Simulation summary

CuSe (cupric selenide) in R3m, rhombohedral by PBEsol+D3(BJ) → unit-cell volume (hexagonal axes, Z = 9) 340.1 Å³
Hf2Si2TeSe in P4mm by r²SCAN-L → conventional cell volume 125.0 Å³, number of formula units Z 1, volume per atom 20.83 Å³
double perovskite Ba₂CaTeO₆ by DFT-PBE → cell volume V 611.4 Å³, number of atoms in the cell 40
CoPt3AgCd3 in P4mm by WC → unit cell volume (Z = 1) 129.2 Å³, volume per atom 16.15 Å³
LiCaAlN₂ in P3m1, trigonal by DFT (r2SCAN) → unit cell volume (Z = 1) 55.60 Å³, volume per atom 11.12 Å³
Ga₈C in P1̄, triclinic by DFT (r2SCAN) → volume of the conventional unit cell 1354 Å³, number of formula units Z 8, volume per atom 18.80 Å³
Pt4Al5In in Cm by PET-OMat-S (machine-learned potential) → volume of the unit cell 340.4 Å³, number of formula units Z 2
Ga₃Al₂P₅ in C2, monoclinic by PET-OMat-S (machine-learned potential) → cell volume V 417.5 Å³, number of formula units Z 2, volume per atom 20.88 Å³